Crystal & Functional & Unit cell volume (Z = 1) [Å³] \\
\hline
cubic NaZnF3 & PET-OMAD-S (machine-learned potential) & 63.68 \\